Calculated properties

formula	space group	system	theory	result
Ba3P4O13 (barium tetraphosphate)	P-1	-	r2SCAN meta-GGA	stiffness matrix element C11 110 GPa; stiffness matrix element C12 39.1 GPa; stiffness matrix element C13 31.2 GPa; stiffness matrix element C22 109 GPa; stiffness matrix element C23 20.3 GPa; stiffness matrix element C33 87.2 GPa
TaV3Zn2C2	P3m1	-	HSE06 hybrid DFT	density of states N(E) averaged over approximately EF ± 0.2 eV 0.196 states/eV per atom
K2Sc2NpSe6	C2/m	-	HSE06 hybrid DFT	theoretical E_gap 2.29 eV
GaCrMoO6	P42nm	-	r²SCAN+U and HSE06	high-frequency dielectric constant 5.91; ionic dielectric constant ε_ion 20.7; refractive index 2.43; birefringence Δn 0.123; optical reflectivity at photon energies below Eg 0.174; electronic polarizability αe 13.8 Å³ per formula unit
Y2Cu2Bi intermetallic	P4/mbm	-	r2SCAN meta-GGA	bare plasma frequency ωpl 3.02 eV; RMS Fermi velocity 4.24 ×10⁵ m/s; resistivity–mean free path product (ρλ) 26.7 ×10⁻¹⁶ Ω m²; ħω_p,min 2.60 eV; largest principal plasma frequency 3.73 eV; ρ × λ (best axis) 15.5 ×10⁻¹⁶ Ω m²
Mg2In4Bi3 intermetallic	P-1	-	r²SCAN+rVV10	principal component of the electric field gradient at the magnesium site -0.51 ×10²¹ V/m²; η of the EFG at Mg 0.25; absolute value of the nuclear quadrupole coupling constant of magnesium 2.47 MHz; highest nuclear quadrupole resonance frequency of magnesium 0.733 MHz
CuPdScO4 (copper palladium scandium oxide)	Imma	-	HSE06 hybrid DFT	theoretical E_gap 0.87 eV
HfZrB (hafnium zirconium boride)	P21/m	P21/m chemical order, 64% hetero-pairs	GGA-PBEsol	mean atomic volume 16.1 Å^3/atom